Simulation summary

| Formula | Space group | System | Functional | 3D migration barrier [eV] |
|---|---|---|---|---|
| Ca$_{2}$Pt$_{2}$Al | C2/c | calcium diffusing interstitially, path: the easiest that leads in all three directions | r²SCAN on a learned potential's paths | 0.20 |